Calculated properties

Within r²SCAN, Ni2Pd9Zn in P4/mmm is found to have a nearest-neighbour Ni–Pd distance of 2.70 angstrom, a nearest-neighbour Pd–Pd distance of 2.70 angstrom and a nearest-neighbour Pd–Zn distance of 2.72 angstrom.

Within r2SCAN+rVV10, a neutral sulfur vacancy in SrBiS2F in P4/nmm (Wyckoff 2c, x = 0.25, y = 0.25, z = 0.39, sulfur-rich) is found to have a change in net magnetisation of 0.0 μ_B.

LaRu3B2 in P6/mmm was studied in DFT-LDA, where its D(E) averaged from about 0.2 eV below to about 0.2 eV above E_F equals 0.678 states/eV per atom.

Within HSE06 + spin-orbit coupling, ScSnSe3 in Cmc2_1 is found to have a c-axis electrical conductivity per relaxation time σ/τ of the undoped material at 300 K of 280 ×10¹⁸ per Ω m s, a c-axis electrical conductivity per relaxation time σ/τ of the undoped material at 600 K of 280 ×10¹⁸ per Ω m s and a c-axis electrical conductivity per relaxation time σ/τ of the undoped material at 900 K of 280 ×10¹⁸ per Ω m s.

Sr4PdAu2 in Cm was studied in r²SCAN, where its electronic density of states at the Fermi level N(E_F) equals 0.56 per eV per atom.

Within r²SCAN, LaMnGa3 in I-4m2 is found to have a CIE L* of 78, an a* of 1, a CIE 1976 b* coordinate of -1 and a CIE 1976 a,b chroma of 2.

A disordered solid solution of Sc2S1.1Se1.9 in Fddd was studied in r²SCAN, where its formation energy from the elements equals -2.05 eV atom⁻¹.

Ca6ZnAl2 in Immm was studied in r²SCAN, where its calculated bandgap energy equals 0.00 eV.